DFT results

r2SCAN predicts that YSc$_5$Zn$_6$ [Immm] has a DOS at the Fermi level of 0.77 per eV per atom.

r2SCAN predicts that Co$_4$Zn$_3$ [I4/mmm] has a DOS at the Fermi level of 0.50 per eV per atom.

r2SCAN gives TiPd$_3$ [P6$_3$/mmc] a DOS at the Fermi level of 0.46 per eV per atom.

r2SCAN gives Ta6NiRh [Pm-3] a DOS at the Fermi level of 0.60 per eV per atom.

r2SCAN+rVV10 gives InHfS2 [P3m1] a DOS at the Fermi level of 0.41 per eV per atom.

r2SCAN predicts that MoRhPd$_2$ [P4mm] has a DOS at the Fermi level of 0.81 per eV per atom.

r2SCAN+rVV10 predicts that La$_4$Bi$_2$SbP [P2/m] has a DOS at the Fermi level of 0.087 per eV per atom.

r2SCAN gives Ta$_3$NbOs$_2$ [Cmmm] a DOS at the Fermi level of 0.29 per eV per atom.

r2SCAN gives Ce$_2$Ru$_2$Al [Cmce] a DOS at the Fermi level of 1.17 per eV per atom.

r2SCAN predicts that Hf$_2$ZrAs [Cmcm] has a DOS at the Fermi level of 0.56 per eV per atom.

r2SCAN predicts that Ni$_{15}$InAl$_4$ [P4/mmm] has a DOS at the Fermi level of 0.54 per eV per atom.

r2SCAN+rVV10 gives Rb$_2$Pd$_2$NpTe$_4$ [C2/m] a DOS at the Fermi level of 0.46 per eV per atom.

r2SCAN predicts that Sr$_3$RuC$_4$ [C2/m] has a DOS at the Fermi level of 0.12 per eV per atom.

r2SCAN gives Hf$_3$TiN$_4$ [Pm$\bar{3}$m] a DOS at the Fermi level of 0.35 per eV per atom.

r2SCAN gives Ag$_2$AuF [R3m] a DOS at the Fermi level of 0.15 per eV per atom.

r2SCAN predicts that SrLaPt$_8$B$_2$ [P6/mmm] has a DOS at the Fermi level of 0.31 per eV per atom.